1. Sc1 Sn1 Te3 [P2$_1$/m]: r2SCAN+rVV10 energy above hull 76 meV/atom, cohesive energy 3.80 eV/atom, states at Fermi level 0.55 per eV per atom, unenhanced Sommerfeld coefficient 6.50 mJ/(mol K²), density 5.77 g/cm³, formation energy with spin-orbit coupling -0.756 eV/atom
2. NiPdAu [P4/nmm]: r2SCAN energy above hull 61 meV/atom, cohesive energy 4.07 eV/atom, states at Fermi level 0.54 per eV per atom, unenhanced Sommerfeld coefficient 3.81 mJ/(mol K²), density 13.92 g/cm³, formation energy with spin-orbit coupling -0.016 eV/atom
3. Sr2CaZn4Ga3 [P-4m2]: r2SCAN energy above hull 100 meV/atom, cohesive energy 2.34 eV/atom, states at Fermi level 0.52 per eV per atom, unenhanced Sommerfeld coefficient 12.2 mJ/(mol K²), density 5.05 g/cm³
4. Sr6MgIn [I4/mmm]: r2SCAN energy above hull 38 meV/atom, cohesive energy 2.01 eV/atom, states at Fermi level 0.72 per eV per atom, unenhanced Sommerfeld coefficient 13.60 mJ/(mol K²), density 3.04 g/cm³
5. τ-Ta$_2$Co$_{21}$B$_6$: r2SCAN energy above hull 10 meV/atom, cohesive energy 5.46 eV/atom, states at Fermi level 0.72 per eV per atom, unenhanced Sommerfeld coefficient 49.3 mJ/(mol K²), density 9.69 g/cm³, formation energy with spin-orbit coupling -0.204 eV/atom
6. Ca2TiPt7P3 [I-4m2]: r2SCAN energy above hull 0.0 meV/atom, cohesive energy 5.57 eV/atom, states at Fermi level 0.41 per eV per atom, unenhanced Sommerfeld coefficient 12.7 mJ/(mol K²), density 12.04 g/cm³, formation energy with spin-orbit coupling -1.026 eV/atom
7. Sc1 Se5 Y4 [I4/mmm]: r2SCAN energy above hull 24 meV/atom, cohesive energy 5.27 eV/atom, states at Fermi level 0.53 per eV per atom, unenhanced Sommerfeld coefficient 12.5 mJ/(mol K²), density 5.68 g/cm³
8. La5Pb3S [P63/mcm]: r2SCAN energy above hull 0.0 meV/atom, cohesive energy 4.67 eV/atom, states at Fermi level 0.49 per eV per atom, unenhanced Sommerfeld coefficient 10.35 mJ/(mol K²), density 7.73 g/cm³, formation energy with spin-orbit coupling -1.241 eV/atom
9. Al1 La1 Y2 [Amm2]: r2SCAN energy above hull 53 meV/atom, cohesive energy 4.14 eV/atom, states at Fermi level 1.05 per eV per atom, unenhanced Sommerfeld coefficient 9.88 mJ/(mol K²), density 5.00 g/cm³
10. Eu(OH)$_2$·H$_2$O [P2$_1$/m]: r2SCAN energy above hull 14 meV/atom, cohesive energy 4.10 eV/atom, states at Fermi level 0.11 per eV per atom, unenhanced Sommerfeld coefficient 2.00 mJ/(mol K²), density 4.54 g/cm³ [measured: Eu(OH)2(H2O) (phase not stated): density = 4.67 g/cm³]
11. Hf1 Nb1 Si1 [P4/nmm]: r2SCAN energy above hull 31 meV/atom, cohesive energy 6.56 eV/atom, states at Fermi level 0.40 per eV per atom, unenhanced Sommerfeld coefficient 2.79 mJ/(mol K²), density 9.35 g/cm³, formation energy with spin-orbit coupling -0.740 eV/atom
12. Fe2 Nd1 Si2 [I4/mmm]: r2SCAN energy above hull 0.0 meV/atom, states at Fermi level 0.28 per eV per atom, unenhanced Sommerfeld coefficient 3.30 mJ/(mol K²), density 6.29 g/cm³, net moment without 4f moments 5.09 μB per formula unit
13. Ge3 La2 Zn2 [Cmcm]: r2SCAN energy above hull 85 meV/atom, cohesive energy 3.83 eV/atom, states at Fermi level 0.45 per eV per atom, unenhanced Sommerfeld coefficient 7.35 mJ/(mol K²), density 6.82 g/cm³
14. La5AuGa2 [I4/mcm]: r2SCAN energy above hull 40 meV/atom, cohesive energy 4.16 eV/atom, states at Fermi level 0.92 per eV per atom, unenhanced Sommerfeld coefficient 17.28 mJ/(mol K²), density 7.16 g/cm³, formation energy with spin-orbit coupling -0.574 eV/atom
15. Al1 Ni1 Rh14 [P4/mmm]: r2SCAN energy above hull 36 meV/atom, cohesive energy 5.39 eV/atom, states at Fermi level 1.11 per eV per atom, unenhanced Sommerfeld coefficient 41.9 mJ/(mol K²), density 11.68 g/cm³
16. Au5 Pd6 Te1 [Immm]: r2SCAN energy above hull 14 meV/atom, cohesive energy 3.82 eV/atom, states at Fermi level 0.33 per eV per atom, unenhanced Sommerfeld coefficient 9.2 mJ/(mol K²), density 14.53 g/cm³, formation energy with spin-orbit coupling -0.153 eV/atom